Simulation summary

We ran r2SCAN+rVV10 on Sn₄SbAs₂ [I4̄2m] and found that its C11 is 65.4 GPa, its C12 is 42.1 GPa, its C13 is 26.4 GPa, its C33 is 45.0 GPa, its C44 is 2.9 GPa and its C66 is 10.3 GPa.
We ran r2SCAN+rVV10 on the InSe(0001) (P6₃/mmc)/trigonal ZrS₂(0001) interface and found that its ideal work of separation is 0.219 J/m^2, its shortest interatomic distance across the interface is 3.40 Å and its dipole potential step across the interface is -0.0713 eV.